Rb2TiF6 (P63mc), free holes / r2SCAN + spin-orbit coupling (remark: The holes are so heavy that they may hop rather than move in bands, which the calculation assumes) / thermoelectric power at 300 K and a carrier density of 1e+18 cm⁻³: 859 μV/K / thermoelectric power at 300 K and a carrier density of 1e+19 cm⁻³: 661 μV/K / thermoelectric power at 300 K and a carrier density of 1e+20 cm⁻³: 462 μV/K / thermoelectric power at 300 K and a carrier density of 1e+21 cm⁻³: 266 μV/K